Computed values

At the r²SCAN level, Zr2AsN (P63/mmc) shows a unit cell volume (Z = 2) of 126.8 Å³ and a volume per atom of 15.85 Å³.
According to r²SCAN, triclinic Hf₂B₂O₇ (P1̄, No. 2) has a unit cell volume (44 atoms) of 399.5 Å³ and a volume per atom of 9.080 Å³.
At the PET-MAD-S 1.6 (machine-learned potential) level, trigonal CSi₅ (P3m1, No. 156) shows a unit cell volume (6 atoms) of 99.97 Å³.
At the GGA-PBEsol level, hexagonal CrBe₄Al (P6₃mc, No. 186) shows a unit cell volume (36 atoms) of 338.4 Å³ and a volume per atom of 9.400 Å³.
At the GGA-PBEsol level, tetragonal V₈Nb (I4/mmm, No. 139) shows a unit cell volume of 242.8 Å³ and a number of formula units Z of 2.
According to DFT-LDA, Mg3BN3 (P4/mmm) has a unit cell volume (7 atoms) of 72.28 Å³.
According to DFT-LDA, rhombohedral Mg₃Sn₂S₂Te₃ (R3m, No. 160) has a unit cell volume (hexagonal axes) of 736.1 Å³ and a number of formula units Z of 3.
According to HISS, monoclinic TaSnSi₂CGe₃ (Cm, No. 8) has a unit cell volume (16 atoms) of 328.3 Å³.
According to r2SCAN+rVV10, trigonal Zr₂PON (P3̄m1, No. 164) has a unit cell volume (10 atoms) of 145.0 Å³.
At the r²SCAN level, hexagonal Pt₅Cu (P6̄2m, No. 189) shows a unit cell volume (Z = 1) of 89.11 Å³ and a volume per atom of 14.85 Å³.
According to rVV10, monoclinic SnPt₂S₂Se₄ (C2, No. 5) has a unit cell volume (Z = 2) of 421.5 Å³.
At the DFT-LDA level, ZnC6 (P6/mmm) shows a unit cell volume of 97.43 Å³, a number of atoms in the cell of 7 and a volume per atom of 13.92 Å³.
At the r2SCANh level, tetragonal Ca₂ZnSi₂O₇ (P4̄2₁m, No. 113) shows a unit cell volume (Z = 2) of 303.1 Å³.
According to HSE, rhombohedral MgHgO₂ (R3̄m, No. 166) has a unit cell volume (hexagonal axes) of 161.2 Å³ and a number of atoms in the cell of 12.
At the r²SCAN level, cubic Pt₃Ag (Pm3̄m, No. 221) shows a unit cell volume (4 atoms) of 62.67 Å³.
At the OFR2 level, V4InSnC2 (P-6m2) shows a unit cell volume of 105.3 Å³, a number of formula units Z of 1 and a volume per atom of 13.17 Å³.